DFT results

formula	space group	method	volume of the conventional unit cell (40 atoms) [Å³]	volume per atom [Å³]
Pb2(BF4)F3	P-1, triclinic	r²SCAN+rVV10	558.0	13.95